DFT results

Task: estimate the DFT (r2SCAN) result for titanium indium nitride (Ti3InN) [C2/m].
Answer: energy above the ground-state hull 58 meV atom⁻¹, cohesive energy 5.19 eV/atom, total density of states (TDOS) at EF 0.60 per eV per atom, bare Sommerfeld coefficient 7.15 mJ/(mol K²) and crystal density 6.03 g/cm3
Experiment gives Ti3InN (cubic, Pm-3m) a density of 6.15 g/cm³ (X-ray density).